Computed values

Task: estimate the DFT (PBEsol) result for Ba$_2$Ca$_2$CuZn in Amm2.
Answer: volume 35 Å³/atom

Q: What does r2SCAN shifted to the HSE06 gap give for ZnRhF5 in C2/c?
A: The refractive index at 589 nm (at 6° from a) is 1.72, the refractive index at 589 nm (along b) is 1.73 and the refractive index at 589 nm (nearly perpendicular to the ab plane) is 1.77.

Q: What does DFT (r2SCAN) give for B$_4$Ga$_3$O$_{12}$Pr in R32 (remark: 4f levels left out)?
A: The theoretical band gap is 5.4 eV.

Q: What does r2SCAN+rVV10 give for SbAsTe3 in Pnma (at 300 K)?
A: The lattice thermal conductivity is 0.82 W/(m K), the isotopically pure lattice thermal conductivity is 0.82 W/(m K), the lattice thermal conductivity in 100 nm grains is 0.67 W/(m K), the lattice thermal diffusivity is 0.64 mm²/s, the isochoric heat capacity is 1.28 MJ/(m³ K) and the heat capacity weighted anharmonic linewidth percent of frequency is 4.1.

Task: estimate the hybrid DFT (HSE06) result for Br$_5$ClRb$_2$Sn in I4mm.
Answer: theoretical smallest direct gap 2.690 eV

Q: What does r2SCAN+rVV10 give for Ni(111) on N-ended MoN(11−20) (δ-MoN structure)?
A: The work of separation is 2.39 J/m², the work of adhesion (at most twice the metal's surface energy) is 2.39 J/m², the contact angle is 91.9 degrees and the spacing is 0.936 Å.

Q: What does hybrid DFT (HSE06) give for BiCu$_2$LiS$_4$ in I-42m (-0.75% biaxial strain in the (001) plane) (remark: doubtful)?
A: The theoretical smallest direct gap is 0.252 eV.

Q: What does DFT (r2SCAN) give for W3Sn2 in P-3m1?
A: The density is 11.35 g/cm³, the energy above competing phases is 58 meV/atom, the cohesive energy is 6.03 eV/atom and the states at Fermi level is 0.23 per eV per atom.

Q: What does r2SCAN+U with independent particles and r2SCAN+U's gap, at long wavelengths give for GdVO4 in I41/amd?
A: The long-wave birefringence by independent particles is 0.184 and the long-wave refractive index by independent particles is 2.16.

Task: estimate the r2SCAN+rVV10 result for a neutral V vacancy in CuVO4 in Imma (V-rich).
Answer: unrelaxed formation energy 15.13 eV

Q: What does DFT (r2SCAN) give for MgRh$_9$V$_2$ in P4/mmm?
A: The interband ε2 (0.5 eV) is 77, the interband ε2 (0.75 eV) is 70, the interband ε2 (1 eV) is 80, the interband ε2 (1.25 eV) is 72, the interband ε2 (1.5 eV) is 67 and the interband ε2 (2 eV) is 53.

Task: estimate the DFT (r2SCAN) result for pyrochlore Bi$_2$O$_7$Os$_2$.
Answer: density 10.80 g/cm³, energy above competing phases 70 meV/atom, cohesive energy 4.84 eV/atom and states at Fermi level 0.24 per eV per atom

Q: What does DFT (r2SCAN) give for Ag$_3$O in P2$_1$/m?
A: The states at the Fermi level per eV per atom of its element (Ag 4d) is 0.039 and the states at the Fermi level per eV per atom of its element (O 2p) is 0.19.

Q: What does r2SCAN+rVV10 give for CrPSe4 in C2/m (at 600 K)?
A: The median speed (heat carriers along the best direction) is 1.9 km/s and the median lifetime (heat carriers along the best direction) is 14 ps.

Q: What does r2SCAN shifted to the HSE06 gap give for Na$_3$PuS$_6$V$_2$ in C2/m?
A: The refractive index at long wavelengths is 3.43, the electronic permittivity is 11.8, the birefringence at long wavelengths is 1.457, the birefringence at 589 nm is 1.627, the onset of direct absorption at 1 per μm is 1.05 eV and the theoretical onset above band gap is 0.17 eV.

Task: estimate the r2SCAN with HSE06 band edges result for a $\mathrm{Ti_{Ta}}$ center in Pt$_3$Se$_8$Ta$_2$ in Pbam.
Answer: unpaired electrons (charge 0) 1 and unpaired electrons (charge -1) 0.00

Q: What does r2SCAN+rVV10 give for CoMoSe$_4$ in Cm?
A: The energy of formation is -0.5 eV/atom.

Task: estimate the r2SCAN + SOC result for negative charge carriers (e⁻) in Ge$_2$MgO$_6$Zn in C2/c.
Answer: Seebeck coefficient at 300 K (doping 1e+18 per cm³) -354 μV/K, Seebeck coefficient at 300 K (doping 1e+19 per cm³) -169 μV/K and Seebeck coefficient at 300 K (doping 1e+20 per cm³) -48 μV/K

Task: estimate the DFT (r2SCAN) result for the (10-12) surface plane of beta-berlinite (AlO$_4$P) (terminated by O over O, from the bulk band edges).
Answer: surface electron affinity 3.1 eV

Q: What does optB88-vdW give for Cd$_3$MgO$_6$Zn$_2$ in Cm?
A: The theoretical band gap is 0.4 eV.

Q: What does DFT (r2SCAN) give for a (100)-oriented MoSnTi$_2$ surface in P4/mmm (terminated by MoSn over 2 Ti and, on the other side, terminated by 2 Ti over MoSn)?
A: The mean surface energy is 2.25 J/m² and the mean tensile surface stress averaged over directions is 1.6 N/m.

Task: estimate the r2SCAN+rVV10 result for Ba8IrAu2 in C2/m.
Answer: cohesive energy 3.33 eV/atom and density 5.13 g/cm³

Q: What does MS-PBEl give for CrB-type CoY?
A: The volume is 20 Å³/atom.

Q: What does r2SCAN shifted to the HSE06 gap + SOC give for CeO$_{12}$Tl$_2$U$_3$ in R-3m?
A: The refractive index at long wavelengths is 2.05, the electronic permittivity is 4.18, the refractive index at 589 nm is 2.13, the birefringence at long wavelengths is 0.044, the birefringence at 589 nm is 0.042 and the Abbe number is 16.

Q: What does r2SCAN+U give for Mn$_2$O$_9$P$_2$Ra in C2?
A: The mean spins with what they induce (Mn) is 4 μB.

Task: estimate the PET-MAD-S 1.6 (machine-learned potential) result for CaZn$_4$ in I4/mmm (remark: doubtful: it relaxed to a cell whose proportions differ from the given one's by over 8%).
Answer: bulk modulus 56 GPa

In the lab, O4PbW (I41/a) shows a static permittivity of 21.4 (ceramic, microwave frequency).
Q: What does DFT (r2SCAN) give for raspite (O$_4$PbW) in P2$_1$/c?
A: The static permittivity is 23.

Task: estimate the hybrid DFT (HSE06) result for AlCaCu in I4/mmm.
Answer: density of states within about 0.2 eV of the Fermi level 0.279 states/eV per atom

Task: estimate the r2SCAN+rVV10 result for rock-salt HoPo.
Answer: colour CIELAB (L*) 56, colour CIELAB (a*) 22, colour CIELAB (b*) 8 and colour CIELAB (C*) 23

Task: estimate the r2SCAN with HSE06's shift result for non-crystalline Ge$_{0.44}$As$_{0.26}$Se$_{0.2}$Te$_{0.1}$ (remark: a learned potential made the glass).
Answer: refractive index at 1550 nm 4.152

Task: estimate the DFT (PBEsol) result for CaCu$_3$Ti$_2$ in P4/mmm.
Answer: transverse speed of sound in a polycrystal 2.421 km/s and elastic Debye temperature 321.1 K

Q: What does DFT (r2SCAN) give for Al$_5$Ca in P6/mmm?
A: The wavelength (dip in reflectance) is 600 nm and the reflectance (dip in reflectance) is 70 %.